* orthorhombic IrV: r2SCAN volume of the unit cell (Z = 4) 108.6 Å³
* Nb2CuSn in P4/mmm: LDA volume of the unit cell 65.37 Å³, number of formula units Z 1
* TiHf$_3$CN$_3$ in P3m1, no. 156: PBEsol volume of the unit cell 89.11 Å³, number of formula units Z 1
* sodium protactinium uranium nitride Na$_3$Pa$_3$UN$_8$ in R-3m, no. 166: r2SCAN volume of the unit cell (hexagonal axes, Z = 3) 735.8 Å³